DFT results

## ZnMgSrN2 in I4mm
HSE06 hybrid DFT results
unit cell volume (10 atoms): 161.9 Å³
volume per atom: 16.19 Å³

## KCa2Ni2Ru4P6 in I4/mmm
r2SCAN meta-GGA results
cell volume: 504.6 Å³
number of atoms in the cell: 30

## rocksalt CsF
DFT (PBEsol) results
unit cell volume (8 atoms): 211.4 Å³
volume per atom: 26.42 Å³

## Ni2Co3Cu3Al2 in Pm
EAM (force field) results
conventional cell volume (Z = 1): 121.8 Å³
volume per atom: 12.18 Å³

## Co2BaO4 in I4_1/a
r2SCAN meta-GGA results
cell volume: 373.2 Å³
number of formula units Z: 4

## AuCu2V in P6_3/mmc
r2SCAN meta-GGA results
volume of the conventional unit cell (Z = 2): 117.4 Å³

## IrTi6Sb in Pm-3
DFT-LDA results
unit cell volume (8 atoms): 125.2 Å³
volume per atom: 15.65 Å³

## Al2YLuO6 in P4/mmm
SevenNet-0 (machine-learned potential) results
conventional cell volume: 100.8 Å³
number of formula units Z: 1

## PbBr4 in P-43m
r²SCAN+rVV10 results
cell volume V (5 atoms): 176.4 Å³
volume per atom: 35.27 Å³

## MgPb2S2Se in P3m1
LAK results
cell volume V (Z = 1): 153.9 Å³

## Hg2ZnMg3Sr3Ba3N3 in Pmmm
DFT (PBEsol) results
cell volume (Z = 1): 379.4 Å³
volume per atom: 25.29 Å³

## RbCdCl3 in P63/mmc
DFT (PBEsol) results
cell volume V (10 atoms): 283.4 Å³
volume per atom: 28.34 Å³

## K2BaS2 in P-3m1
PET-OMAD-S+D3(BJ) (machine-learned potential) results
unit-cell volume (Z = 1): 150.9 Å³
volume per atom: 30.19 Å³

## GaInAsSb in P3m1
DFT (PBE) results
conventional cell volume: 120.2 Å³
number of formula units Z: 1

## V8Ge in I4/mmm
SevenNet-0 (machine-learned potential) results
unit cell volume (Z = 2): 245.9 Å³

## YLaO3 in P3m1
PET-MAD-S 1.6 (machine-learned potential) results
unit cell volume: 74.92 Å³
number of formula units Z: 1
volume per atom: 14.98 Å³